First-principles data

## CrCl2 [P21/c]
r²SCAN+U results
density-of-states mass of conduction electrons: 8.5 mₑ
effective DOS Nc (T = 300 K): 6.2e+20 cm^-3
E(next same-spin CB) − E(lowest CB): 0.00 eV
hole effective mass mh*: 5.4 mₑ
mdh*: 6.4 mₑ
effective density of states at the valence band edge at 300 K: 4.1e+20 cm^-3